Simulation summary

[r²SCAN+rVV10 with HSE06 band edges] perovskite ZrBaS3, V_S, 4c position, (x, y, z) = (0.5, 0.25, 0.56), growth chemical potentials minimizing the defect's E_form (remark: further charges may be stable): formation energy with Fermi level in mid gap = -0.62 eV
[r²SCAN+rVV10] orthorhombic CaCl2(010)/β-SiB3(010): work of separation = 0.743 J/m², shortest distance across = 1.98 Å, interface dipole = -1.00 eV
[r²SCAN+rVV10] antiperovskite K3OBr: energy of formation = -1.52 eV per atom
[r²SCAN+rVV10] K2NiF4-type Sr2TiO4(001)–Ag(001) interface (remark: this method failed a lab check: a work of adhesion's change between two substrates): work of separation = 0.73 J/m², work of adhesion (at most twice the metal's surface energy) = 0.73 J/m², contact angle = 116 degrees
[r²SCAN+rVV10] C24H18Cl4Mn2N12 (space group P-1): energy above hull = 230 meV/atom, cohesive energy = 5.07 eV/atom, density = 1.76 g/cm³
[r²SCAN+rVV10] cubic HoTe(100)/B2 TbZn(111): work of separation = 1.34 J/m², shortest distance across = 2.72 Å, contact potential = -0.42 eV
[r²SCAN with HSE06 band edges] Ga2BaGe2O8 (space group P21/c), V_O, crystallographic site 4e at (0.01, 0.08, 0.3), synthesis conditions most favoring the defect (remark: further charges may be stable): formation energy with Fermi level at valence band top (charge +2) = -3.86 eV, formation energy with Fermi level at valence band top (charge +1) = -0.86 eV, formation energy with Fermi level at valence band top (charge 0) = 0.77 eV
[optB88-vdW] Ge3C (space group R3m): calculated band gap = 0.00 eV